Computed values

At the r2SCAN+U level, VP2O7 (space group P21) shows a mean V Bader volume of 6.8 Å³, a mean P Bader volume of 2.8 Å³ and a mean O Bader volume of 15.6 Å³.
According to DFT-r2SCAN, Cu1 Ga3 Zr4 (space group #25) has a real permittivity ε′ at 633 nm of -0.42 and an ε2 at 633 nm of 11.